* intermetallic CrFe4Pt (F-43m, cubic): r²SCAN energy above the convex hull 93 meV atom⁻¹, E_coh 4.71 eV atom⁻¹, electronic DOS g(E_F) 0.51 per eV per atom, band value of the electronic specific heat coefficient 7.20 mJ/(mol K²), density ρ 10.12 g cm⁻³, formation energy E_f calculated with spin–orbit coupling (SOC) -0.071 eV atom⁻¹
* manganese molybdenum selenide Mn2MoSe4 (P1, triclinic): r²SCAN energy above the convex hull 239 meV atom⁻¹, E_coh 3.79 eV atom⁻¹, electronic DOS g(E_F) 0.24 per eV per atom, band value of the electronic specific heat coefficient 3.99 mJ/(mol K²), density ρ 5.59 g cm⁻³